DFT results

Q: What does self-consistent phonons (a learned potential corrected by r2SCAN, on DFT's structure as the potential relaxed it when warm) give for AgLiTe [Pnma, no. 62] (temperature: 600)?
A: The onset temperature of phonon stability (SCPH, ML potential corrected to r²SCAN) is 0.0 K.